First-principles data

| crystal | space group | functional | result |
|---|---|---|---|
| tetragonal MoO5P | P4/n | MACE-MPA-0 (machine-learned potential) | unit cell volume 175.2 Å³; number of atoms in the cell 14; volume per atom 12.51 Å³ |
| monoclinic NbNi2Te3 | P21/m | r2SCAN+rVV10 | unit cell volume 273.6 Å³; number of formula units Z 2; volume per atom 22.80 Å³ |
| monoclinic AlB5N3Sb3 | C2 | PBE+D3(BJ) | volume of the conventional unit cell (Z = 2) 439.6 Å³ |
| orthorhombic GeSe2Sr | Pmc21 | r2SCAN+rVV10 | conventional cell volume 206.5 Å³; number of formula units Z 2; volume per atom 25.81 Å³ |
| cubic Be26PdS27 | F-43m | r2SCAN | cell volume V 3175 Å³; number of atoms in the cell 216 |
| rhombohedral Se2Te | R-3m | r2SCAN+D3(BJ) | unit cell volume (hexagonal axes) 495.3 Å³; number of atoms in the cell 18 |
| Ge2Si | P-3m1 | GFN1-xTB (tight binding) | unit cell volume 141.2 Å³; number of atoms in the cell 6; volume per atom 23.54 Å³ |
| cubic H2Mg | Pa-3 | r2SCAN | unit-cell volume (12 atoms) 109.7 Å³ |
| tetragonal Al2As2InP | I-4m2 | GFN1-xTB (tight binding) | unit-cell volume (12 atoms) 279.0 Å³ |
| trigonal AlNb | P-3m1 | SevenNet-l3i5 (machine-learned potential) | unit-cell volume (4 atoms) 69.94 Å³ |
| orthorhombic BiCu3Se4 | Pmm2 | r2SCAN | unit-cell volume (8 atoms) 187.5 Å³ |
| monoclinic K2P4SnZn3 | Cm | HSE06 | unit cell volume (20 atoms) 465.2 Å³ |